Simulation summary

O48Pb15Sb8SnTm8 [P1] by a fit to the RPA's screening (on r2SCAN's bands) => range-separation parameter of the model dielectric function 1.35 Å⁻¹